formula, space group, expt., method, remark, formation energy [eV per atom]
FeMg₂W, "P4/nmm, no. 129", -, r²SCAN, -, 0.1
Co₅Mn₂Sb, "Amm2, no. 38", -, r²SCAN, -, -0.1
AlAs₂In₆P₅, "R3m, no. 160", -, r²SCAN, -, -0.4
GaLi₂Mg₂O₆Tl, "C2, no. 5", -, GGA-PBEsol, -, -2.0
OTl, "I4/mmm, no. 139", -, PBEsol+D3, -, -0.7
RbTe₄Tm, "P4/nbm, no. 125", -, r2SCAN+rVV10, -, -1.1
AlCu₂Y₂, "Immm, no. 71", -, r²SCAN, -, -0.4
rock-salt TiN, Fm-3m, "formation enthalpy -336.2 kJ/mol, or -1.742 eV/atom (B1, 298 K)", "PET-OMATPES (a learned potential that was trained on r2SCAN), at its own relaxed structure and not DFT's", -, -1.9
Fr3NbF8, I-42m, -, r²SCAN, -, -3.2
Ce₅N₆Zr, "C2/m, no. 12", -, r²SCAN, -, -1.7
AgNi8CuSn2, P3m1, -, RPA@r2SCAN, -, 0.0
As₆CoPd, "C2/m, no. 12", -, r²SCAN, -, -0.2
Se₂TeZn₃, "P3m1, no. 156", -, rVV10, doubtful: it includes the strain energy of another functional's geometry, -0.6
CrFeZr, "Amm2, no. 38", -, r²SCAN, -, 0.0
Au₄BaIn₃, "P4/mmm, no. 123", -, r²SCAN, -, -0.4
InLa₂MnSe₅, "Cmc2₁, no. 36", -, r2SCAN+rVV10, -, -1.6